compound; space group; system; functional; remark; result
Nb4Ir5Ga; Pmmm, no. 47; -; DFT (r2SCAN); -; E_form -0.55 eV atom⁻¹
Zr2CoGe2; C2/m, no. 12; -; DFT (r2SCAN); -; "maximum local magnetic moment 1.08 Bohr magnetons; μ_0M 0.00 T; magnitude of the spin polarization at the Fermi level 0.00 %; energetic preference for ferromagnetism over the lowest-lying alternative ordering -17 meV per magnetic atom"
rhombohedral NaHoS2(10-14)/cubic PtP2(110) interface, lattice match 2; -; -; r2SCAN+rVV10; -; "interface separation energy 0.754 J m-2; minimum interfacial distance 2.16 Å; interface dipole potential -1.40 eV"
Ce4UO10; I4/m, no. 87; -; r2SCAN+U; -; "Drude plasma frequency 0.42 eV; rms band velocity at the Fermi level 0.40 ×10⁵ m/s; ρ_0 × λ 120 ×10⁻¹⁶ Ω m²; ω_p,min 0.41 eV; Drude plasma energy (maximum over directions) 0.45 eV; ρλ product along the best axis 109 ×10⁻¹⁶ Ω m²"
Tl2BaMo2O8; R-3m, no. 166; -; DFT (r2SCAN); -; "E above hull 12 meV/atom; E_coh 5.26 eV atom⁻¹; volumetric mass density 6.15 g/cm^3; formation energy E_f calculated with spin–orbit coupling (SOC) -2.135 eV atom⁻¹"
La8As3Te4S; R-3m, no. 166; -; r2SCAN+rVV10; -; "Drude plasma frequency 2.92 eV; rms band velocity at the Fermi level 4.89 ×10⁵ m/s; ρ_0 × λ 30.1 ×10⁻¹⁶ Ω m²; ω_p,min 2.42 eV; Drude plasma energy (maximum over directions) 3.14 eV; ρλ product along the best axis 26.7 ×10⁻¹⁶ Ω m²"
Rh(001) in contact with orthorhombic perovskite-type LaScO3(001); -; -; r2SCAN+rVV10; -; film–substrate separation 1.63 Å
TbCl2F; C2/c, no. 15; -; DFT (r2SCAN); -; "√⟨u_a²⟩ of F at 298 K 0.121 Å; square root of the b-axis mean-square displacement of F at 298 K 0.133 Å; √⟨u_c²⟩ of F at 298 K 0.121 Å"
WRuIr2Pt; C2/m; -; DFT (r2SCAN); -; "volumetric mass density 19.82 g/cm^3; energy above the lowest-energy combination of other phases 21 meV/atom; E_coh 7.12 eV atom⁻¹; DOS(E_F) 0.63 per eV per atom"
Fe2Pd9In; P4/mmm; -; DFT (r2SCAN); -; incompressibility 176 GPa
Ba5SSe4; Immm, no. 71; -; SevenNet-0 (machine-learned potential); -; minimum optical phonon frequency ω_min at the Γ point (imaginary modes negative) 46.59 1/cm
SrPd2Zn4; P4_2/mnm, no. 136; -; DFT (r2SCAN); -; "Pd 4d electron count per atom (filled states) 9.6; occupied Pd 4d band center relative to the Fermi level -3.19 eV; Zn 3d electron count per atom (filled states) 10; occupied Zn 3d band center relative to the Fermi level -7.43 eV"
palladium(II) selenide (PdSe); R3m, no. 160; (11-20) face, 21.2 Å thick layer; DFT-PBEsol; -; vacuum work function 5.10 eV
R-3m RbLuS2(10-14) on P63/mmc BaAgP(0001), fit 2; -; -; r2SCAN+rVV10; -; "interface separation energy 0.571 J m-2; minimum interfacial distance 3.22 Å; interface dipole potential 0.500 eV"
Mg3Sn2; R-3c, no. 167; -; DFT (r2SCAN); -; incompressibility 47 GPa
BaPd2Se4; P2_1/m, no. 11; -; r2SCAN+rVV10; -; "shortest Se–Se bond length 2.41 Å; d_NN(Pd–Se) 2.45 Å; d_NN(Ba–Se) 3.27 Å"
Ca5MnO6; C2/m, no. 12; (201) face, terminated by a half-occupied layer of Mn, with O beneath; r2SCAN+U; -; calculated E_gap at the surface 1.81 eV
RbAsH2; Imm2; -; PBE0; -; minimum optical phonon frequency ω_min at the Γ point (imaginary modes negative) 60.53 1/cm
AgV2Br8; C2/m; -; r2SCAN+U+rVV10; -; "μ_0M 0.10 T; spin polarization at the Fermi level 100 %"
FePd3Cu; Cmcm, no. 63; -; DFT (r2SCAN); -; "local magnetic moment on Fe 3.49 Bohr magnetons; local magnetic moment on Cu 0.05 Bohr magnetons"
Sr2PdLi; P4/mmm; -; PET-MAD-S 1.6 (machine-learned potential); without LO-TO splitting; highest Γ-point phonon frequency 231 1/cm
Ta2S; Pbcm, no. 57; neutral Ta vacancy defect, lattice site 8e, (x, y, z) = (0.1, 0.6, 0.59), at the Ta-rich chemical potential; DFT (r2SCAN); -; "E_f (unrelaxed) 2.84 eV; change in total magnetization 0.0 Bohr magnetons"
Sr6Mn2TiGe3O18; P3m1, no. 156; -; DFT (r2SCAN); -; "shear modulus 130 GPa; modulus of elasticity in tension 318 GPa"
Ba2NbS4; I4/mmm, no. 139; -; r2SCAN+rVV10; -; "Drude plasma frequency 2.46 eV; rms band velocity at the Fermi level 4.73 ×10⁵ m/s; ρ_0 × λ 41.5 ×10⁻¹⁶ Ω m²; ω_p,min 0.17 eV; Drude plasma energy (maximum over directions) 3.01 eV; ρλ product along the best axis 27.7 ×10⁻¹⁶ Ω m²"
Ba4Bi2Se; I4/mmm, no. 139; -; vdW-DF-cx; -; minimum optical phonon frequency ω_min at the Γ point (imaginary modes negative) -29.67 1/cm
DyFe2Ge2; I4/mmm, no. 139; (101) face, terminated by a half-occupied layer of Dy, with Fe beneath; DFT (r2SCAN); -; vacuum work function 3.40 eV
YNi4Ga2Al; R-3m; -; SevenNet-l3i5 (machine-learned potential); -; "c44 32.55 GPa; polycrystalline Poisson's ratio ν (Hill average) 0.378; polycrystalline longitudinal sound velocity 4.935 km s⁻¹; S-wave velocity of the polycrystalline material 2.183 km s⁻¹; Debye temperature (elastic) 301.7 K"
iridium diphosphide (IrP2); P2_1/c, no. 14; -; DFT (r2SCAN); -; binding energy per atom relative to free atoms (SOC included) 5.21 eV atom⁻¹
YAg2SbS4; P2/m; -; HSE06 with spin–orbit coupling; -; "thermopower S (undoped, best-conducting direction, 600 K) 412 μV/K; thermopower S (undoped, best-conducting direction, 900 K) 259 μV/K; thermoelectric power of the undoped crystal along its second-best conducting axis at 600 K -482 μV/K; thermoelectric power of the undoped crystal along its second-best conducting axis at 900 K -270 μV/K; zero-doping Seebeck coefficient at 600 K in the third most conductive principal direction 34 μV/K; zero-doping Seebeck coefficient at 900 K in the third most conductive principal direction 75 μV/K"
MgVRh; P4/nmm, no. 129; -; DFT (r2SCAN); -; "elastic constant C11 262 GPa; elastic constant C12 56.9 GPa; elastic constant C13 73.0 GPa; elastic constant C33 85.0 GPa; elastic constant C44 75.2 GPa; elastic constant C66 65.5 GPa"
Si40N40O20 glass (at.%); -; substitutional S impurity at the O site; hybrid DFT (HSE06); "this method failed its lab check in oxides; a learned potential made the glass; the carrier often lies away from the defect"; "CTL standard deviation across sites, (+1/0), relative to E_VBM 0.42 eV; CTL standard deviation across sites, (0/-1), relative to E_VBM 0.52 eV"
Y6C2NO3; C2/m, no. 12; external pressure of 6 GPa; DFT (r2SCAN); -; "largest O–ligand distance in the first coordination shell 2.459 Å; dilatation ΔV/V -3.678 %"